{"compound": "SiO2", "space_group": "Ibam", "method": "rigid-ion Morse (force field)", "unit cell volume (Z = 12) [Å³]": 434.7}
{"compound": "HfZrTiTeO5", "space_group": "P1", "method": "HSE06+D3(BJ)", "cell volume [Å³]": 147.9, "number of formula units Z": 1, "volume per atom [Å³]": 16.44}
{"compound": "InGa3P3Sb", "space_group": "P3m1, no. 156", "method": "HSE06", "cell volume (8 atoms) [Å³]": 190.0}
{"compound": "orthorhombic iron tetraboride", "method": "r2SCAN", "unit-cell volume (10 atoms) [Å³]": 71.17, "volume per atom [Å³]": 7.117}
{"compound": "samarium platinum hydride SmPt3H3", "space_group": "P6_3/mmc, no. 194", "method": "HSE06+D3", "volume of the unit cell (14 atoms) [Å³]": 156.9}
{"compound": "La5Pt6In11", "space_group": "Cmmm", "method": "r2SCAN", "unit-cell volume (44 atoms) [Å³]": 1036}
{"compound": "Nb3Sn", "space_group": "Pm-3m", "method": "r2SCAN", "volume of the unit cell (4 atoms) [Å³]": 74.71, "volume per atom [Å³]": 18.68}
{"compound": "Si6GeC5", "space_group": "P31m, no. 157", "method": "PBE", "conventional cell volume [Å³]": 143.3, "number of formula units Z": 1}
{"compound": "intermetallic V3Ru4Zn", "space_group": "R-3m, no. 166", "method": "PBEsol", "cell volume V (hexagonal axes, Z = 3) [Å³]": 313.5, "volume per atom [Å³]": 13.06}
{"compound": "Cs2KAgF6 double perovskite", "method": "PBE", "cell volume (40 atoms) [Å³]": 830.8}
{"compound": "MgAl2GeO6", "space_group": "R3, no. 146", "method": "PBEsol", "volume of the conventional unit cell (hexagonal axes) [Å³]": 273.2, "number of atoms in the cell": 30}
{"compound": "titanium niobium arsenide TiNbAs", "space_group": "Pnma, no. 62", "method": "r2SCAN", "cell volume (Z = 4) [Å³]": 200.2, "volume per atom [Å³]": 16.68}
{"compound": "Rb6CaO4", "space_group": "P63mc", "method": "r2SCAN", "unit cell volume [Å³]": 503.8, "number of formula units Z": 2}
{"compound": "HfTi2GeO8", "space_group": "C2, no. 5", "method": "r2SCAN", "cell volume (24 atoms) [Å³]": 243.6, "volume per atom [Å³]": 10.15}
{"compound": "SnGeTiO6", "space_group": "P312, no. 149", "method": "optB88-vdW", "cell volume V [Å³]": 97.43, "number of atoms in the cell": 9}
{"compound": "lithium niobate", "space_group": "C2/m, no. 12", "method": "PBEsol", "unit-cell volume (20 atoms) [Å³]": 239.4}
{"compound": "potassium calcium phosphide KCaP", "space_group": "P6_3/mmc, no. 194", "method": "HSEsol", "cell volume V (Z = 2) [Å³]": 147.5}
{"compound": "TiNbCo2", "space_group": "Pmm2", "method": "PBE", "unit cell volume [Å³]": 54.87, "number of formula units Z": 1}
{"compound": "Ti6Sb2S", "space_group": "P-62m, no. 189", "method": "r2SCAN", "cell volume (Z = 1) [Å³]": 154.0, "volume per atom [Å³]": 17.11}
{"compound": "potassium scandium niobium oxide KScNb2O6", "space_group": "Amm2, no. 38", "method": "MACE-MPA-0 (machine-learned potential)", "unit cell volume (20 atoms) [Å³]": 269.9, "volume per atom [Å³]": 13.49}
{"compound": "BiAsSe3", "space_group": "R3m, no. 160", "method": "HSE06+D3(BJ)", "unit-cell volume (hexagonal axes, 15 atoms) [Å³]": 364.0}
{"compound": "intermetallic W2RhPt3", "space_group": "C2, no. 5", "method": "r2SCAN", "unit cell volume [Å³]": 179.3, "number of formula units Z": 2}
{"compound": "AcCrO3", "space_group": "Pm-3m", "method": "r2SCAN+U", "conventional cell volume [Å³]": 61.15, "number of atoms in the cell": 5}
{"compound": "AlB2-type zirconium diboride", "space_group": "P6/mmm, no. 191", "method": "TM", "conventional cell volume [Å³]": 30.39, "number of atoms in the cell": 3, "volume per atom [Å³]": 10.13}
{"compound": "TaW3S4Te4", "space_group": "Pm, no. 6", "method": "r2SCAN+D3(BJ)", "unit cell volume [Å³]": 266.8, "number of atoms in the cell": 12}
{"compound": "2H-tin disulfide", "method": "r2SCAN+rVV10", "cell volume V (3 atoms) [Å³]": 69.15}
{"compound": "intermetallic AgCuNiSn", "space_group": "F-43m, no. 216", "method": "MACE-MPA-0 (machine-learned potential)", "cell volume [Å³]": 250.3, "number of formula units Z": 4}
{"compound": "Al5PSb4", "space_group": "I-4, no. 82", "method": "vdW-DF-cx", "volume of the unit cell [Å³]": 554.0, "number of formula units Z": 2, "volume per atom [Å³]": 27.70}
{"compound": "intermetallic Cu2Al3", "space_group": "P-3m1, no. 164", "method": "LDA", "cell volume V [Å³]": 69.97, "number of formula units Z": 1}
{"compound": "SnGe3Se2Te2", "space_group": "R3m, no. 160", "method": "rev-vdW-DF2", "cell volume (hexagonal axes) [Å³]": 634.7, "number of atoms in the cell": 24}
{"compound": "FeSi-type chromium monosilicide", "method": "r2SCAN", "unit cell volume (Z = 4) [Å³]": 98.72}
{"compound": "VMoSiGe3", "space_group": "Cm", "method": "r2SCAN", "unit cell volume (24 atoms) [Å³]": 343.7}